Q: What does r2SCAN+DMFT at 600 K with no U on the anions give for Ti₅ON₄ (Immm)?
A: The ratio of DMFT to DFT optical spectral weight up to 0.5 eV is 87 %, the visible light transmittance of a 10 nm metal film (DMFT) is 60 %, the solar-weighted absorptance of a smooth, flat surface from dynamical mean-field theory is 23.7 %, the DMFT absorption coefficient at 5000 nm is 68.0 per μm, the DMFT reflectance at 5000 nm is 97 % and the paramagnetic gap from the DMFT optics calculation is 0.0 eV.